Simulation summary

amorphous Al57Si43 oxide by r2SCAN with HSE06's shift (remark: a learned potential made the glass) -> theoretical Tauc gap 6.277 eV, refractive index at 633 nm 1.583
Nb2Co2GaBi (space group I-42d) by r2SCAN meta-GGA -> vibrational free energy (50 K) 35 meV/atom, vibrational free energy (100 K) 33 meV/atom, vibrational free energy (200 K) 17 meV/atom, vibrational free energy (298 K) -9 meV/atom, vibrational free energy (600 K) -131 meV/atom, vibrational free energy (1000 K) -352 meV/atom
Mg3MnCl8 (space group R-3m) by r2SCAN+U+rVV10 -> shear modulus 13.6 GPa, Young's modulus 34.3 GPa, Poisson ratio 0.26, density 2.55 g/cm³, hydrostatic bulk modulus 20.2 GPa, universal anisotropy index 3.6
double perovskite CaMnTi2O6 (space group P4_2mc) by r2SCAN+U -> distance to the next valence band of its spin 0.49 eV
CaSn2S3 (space group P-3m1) by WC -> hole mass (harmonic mean over directions) 0.197 m_e
TiNb4Te8 (space group P6_3/mmc), (10-10) face by r2SCAN meta-GGA -> surface energy 0.46 J/m²
VSn2Pt2S10 (space group P-3m1) by r2SCAN+rVV10 (remark: doubtful: it includes the strain energy of another functional's geometry) -> formation energy -0.62 eV per atom
Mg4SSe2Te (space group C2/m) by HSE06 hybrid DFT -> lowest optical phonon at the zone centre (negative if imaginary) 82.43 cm⁻¹